Calculated properties

* Ba3 Ca1 Hf1 Li3 Lu1 O9 [C222<sub>1</sub>, orthorhombic], (110) face: G0W0 from r²SCAN, with the vacuum from r²SCAN surface G0W0 ionization potential 5.21 eV, surface G0W0 electron affinity -0.05 eV
* Cu1 H1 O4 P1 [R-3, rhombohedral]: r2SCAN F<sub>vib</sub>(50 K) 120 meV atom⁻¹, F<sub>vib</sub>(100 K) 119 meV atom⁻¹, F<sub>vib</sub>(200 K) 112 meV atom⁻¹, F<sub>vib</sub>(298 K) 99 meV atom⁻¹, F<sub>vib</sub>(600 K) 32 meV atom⁻¹, F<sub>vib</sub>(1000 K) -107 meV atom⁻¹
* NaGd(SO<sub>4</sub>)<sub>2</sub>·H<sub>2</sub>O [P3<sub>2</sub>21, trigonal]: r2SCAN energy separation between the spin-up and spin-down valence-band maxima 0.02 eV
* Zr3TiO8 [I-42m], F on O's site, site 8i at 0.21 0.21 0.16: r²SCAN with HSE06 band edges (remark: further charges may be stable) zero-phonon line for hole capture in charge state 0 4.15 eV, lattice relaxation energy for hole capture by the 0 charge state 0.90 eV, average phonon energy ⟨ħω⟩ for hole trapping at a defect of charge 0 71 meV, HR factor S, lower limit (h⁺ capture, charge state 0) 12.7, classical energy barrier for hole capture by multiphonon emission at charge 0 2.94 eV, emission peak energy for radiative hole capture in charge state 0 3.25 eV
* La1 O9 Ta3 [Pnma, orthorhombic]: r2SCAN splitting of the top two valence bands 0.00 eV
* Cu1 La3 Se7 Sn1 [P6<sub>3</sub>, hexagonal]: r²SCAN+rVV10 G 27.2 GPa, E 70.0 GPa, Poisson's ratio 0.29, density 6.09 g/cc, bulk modulus B 54.5 GPa, universal anisotropy index (5G_V/G<sub>R</sub> + K<sub>V</sub>/K<sub>R</sub> − 6) 0.36 [measured: density 6.1208 g/cm³ (hexagonal, calculated from X-ray cell)]
* C<sub>13</sub>H<sub>9</sub>CoN<sub>5</sub>O<sub>5</sub> [C2/c, monoclinic]: r²SCAN+rVV10 principal component of the electric field gradient at the cobalt site 13.1 ×10²¹ V/m², asymmetry parameter of the electric field gradient at Co 0.27, Co quadrupolar coupling constant C<sub>Q</sub> (absolute value) 133 MHz, frequency of the uppermost Co NQR line 28.3 MHz
* Ca1 O4 Pd2 [I4<sub>1</sub>/a, tetragonal], neutral calcium vacancy, 28-atom supercell, referenced to the pure elements: SOGGA E<sub>form</sub> 8.80 eV